Calculations on Mg4 Pt5 Ti1(110) [P4/mmm] (4.1 Å thick layer) with r²SCAN+SOC yield a work function of 4.1 eV.
Calculations on La2 Mg1 O6 Ru1 [R-3] with r²SCAN yield a C15 of -0.6 GPa.
With MACE-MPA-0 (machine-learned potential), we obtain for the (10-10) surface of Ti5In [P-62m] (8.7 Å film) a specific surface energy of 1.9 J m-2.
Calculations on Ca1 Sr2 Te4 Y1 [P2/m] with r²SCAN+rVV10 (remark: metallic, and in good metals electrons carry most of the heat) yield a B/G of 1.63, a P-wave velocity VP of 4.01 km/s, a S-wave velocity VS of 2.33 km/s, an average speed of sound of 2.58 km/s, a TD of 239 K and an amorphous limit of the lattice thermal conductivity of 0.47 W/mK.
Calculations on Mn7F18 [P-1] with r²SCAN+U yield a bulk elastic modulus of 27 GPa.
Calculations on Li_Be in Be1 Na2 O4 Si1 [P2_1/c] with r²SCAN with HSE06 band edges (remark: further charges may be stable) yield a (0/−) defect level above the top of the valence band of 2.10 eV and a (0/−) defect level below the bottom of the conduction band of 4.42 eV.
Calculations on YAl3Ge3 [R-3] with r²SCAN yield a mean Bader basin volume V_Bader of Y of 16.2 Å3, a mean Bader basin volume V_Bader of Al of 9.1 Å3 and a mean Bader basin volume V_Bader of Ge of 36.6 Å3.
With r²SCAN+U, we obtain for Y2NiRhO6 [P21/c] a bare plasma frequency ωpl of 0.48 eV, an rms Fermi velocity ⟨v_F²⟩^(1/2) of 0.97 ×10⁵ m/s, a product of resistivity and mean free path of 241 ×10⁻¹⁶ Ω m², a min. plasma freq. of 0.42 eV, a maximum plasma frequency of 0.56 eV and a ρλ product along the best axis of 211 ×10⁻¹⁶ Ω m².
With r²SCAN+U+rVV10, we obtain for Cs2 I5 Ti1 [I4mm] a VB1–VB2 splitting in the spin channel of the VBM of 0.43 eV.
Calculations on Ge1 S1 Se1 [P-3m1] with r²SCAN yield a calculated VBM–CBM gap of 1.8 eV.
Calculations on Sb_Ge at the Y3Ge5(0001)/Ge(111) interface (sheet concentration of 1.2×10¹⁴ atoms/cm²) with HSE (remark: an idealized interface; the same calculation in r2SCAN failed its lab check) yield an energy change on moving the impurity from bulk germanium to the interface of -0.92 eV, an E(solute at interface) − E(solute in bulk Y3Ge5) of 0.04 eV and a partitioning energy (bulk Y3Ge5 minus bulk Ge) of -0.96 eV.
With r²SCAN+rVV10, we obtain for Cr1 Sb1 Te3 [Pnma] an E_form of -0.3 eV per atom.
With r²SCAN, we obtain for Co1 Ni5 Rh4(100) [C2/m] (12.8 Å thick layer) a DOS within ~0.2 eV of EF of 0.895 states/eV per atom, a spin polarisation of the electronic states near the Fermi level of -60.42 % and a largest local magnetic moment (spin contribution) of 2.215 μ_B.
Calculations on Fe79Co11B10 glass with r²SCAN (remark: a learned potential made the glass) yield a gravimetric density of 7.621 g/cm³, an average coordination number of 12.521, an average bond distance of 2.527 Å and a formation energy E_f of 0.073 eV per atom.
Calculations on migration of the B_C–V_C pair in 3C-SiC (q=+1) with HSE (remark: this method missed its lab check) yield a migration energy Em for 3D transport of 5.60 eV.
Calculations on C18H8S6 [P21/c] with r²SCAN+rVV10 yield an E_form of 0.1 eV per atom.
Calculations on As1 Ca1 Cr1 O5 [C2/c] with r²SCAN+U yield an EFG tensor eigenvalue Vzz for Ca of 5.53 ×10²¹ V/m², a Ca quadrupolar asymmetry parameter ηQ of 0.75, a size of the Ca NMR quadrupolar coupling CQ of 5.45 MHz, a highest Ca NQR frequency of 1.10 MHz, an EFG tensor eigenvalue Vzz for Cr of -14.1 ×10²¹ V/m² and a Cr quadrupolar asymmetry parameter ηQ of 0.01.
Calculations on TlAg2PbF8 [P2/m] with HSE yield a calculated smallest direct gap of 0.19 eV.
With r²SCAN+rVV10 with HSE06 band edges, we obtain for the Bi12GeO20 (110) (I23)/YAlO3 (001) (Pnma) heterojunction, coincidence cell 2 a hole barrier from the film into the substrate of 0.640 eV and an electron barrier from the substrate into the film of -3.35 eV.
Calculations on Si (111) contacted by Ru2Si, with In segregation with r²SCAN with HSE06 band edges (remark: this method failed its lab check) yield an electron injection barrier of 0.70 eV and a hole injection barrier of 0.42 eV.
With r²SCAN, we obtain for Hf2TlC MAX phase an electronic density of states at the Fermi level N(EF) of 0.23 per eV per atom.
With r²SCAN+U shifted to the HSE06 gap, we obtain for Mg3 O4 V1 [Pm-3m] a threshold energy for direct absorption of 10 per micrometer of 5.07 eV, an α at 589 nm (direct transitions only) of 0.00 per μm and an ideal solar cell efficiency η (thickness L = 0.5 μm, direct absorption) of 0.1 %.
Calculations on A15 V3Ir [Pm-3n] with PBEsol + SOC yield a plasma frequency of 3.7 eV, a Fermi velocity vF (rms) of 0.34 ×10⁶ m/s, an ω_log of 25 meV, a root-mean-square phonon energy ħω_2 weighted by electron–phonon coupling of 28 meV, an Eliashberg function moment 2∫ω α²F(ω) dω of 260 meV² and a phonon energy at which the cumulative electron-phonon coupling λ(ω) reaches half its total of 28 meV.
With r²SCAN+rVV10, we obtain for PdGa2Br8 [C2/m] a me* (DOS) of 11 m₀, a CB effective density of states at 300 K of 8.6e+20 cm⁻³, a ΔE to next CB of 1.93 eV, a mh* of 7.5 m₀, a density of states effective mass of holes of 10 m₀ and an effective DOS Nv (T = 300 K) of 8.3e+20 cm⁻³.